Fe1 P1 Ti1 [Pnma, No. 62]
functional: DFT (r2SCAN)
net magnetic moment: 0.00 μB per formula unit

TaFe3 [Fm-3m]
functional: WC
net magnetic moment: 5.10 μB per formula unit